{"formula": "Cm4TiO4Se4", "sg": "C2/m", "xc": "r2SCAN", "total magnetization [μB per formula unit]": 0.00}